Calculated properties

Compound & Symmetry & Functional & K$_{3}$Ag$_{3}$Sb$_{2}$–Rb$_{3}$Ag$_{3}$Sb$_{2}$ mixing energy (R-3m endmembers as reference) [meV/atom] \\
\hline
RbK2Ag3Sb2 & R-3m & r2SCAN+D3(BJ) & -14.00 \\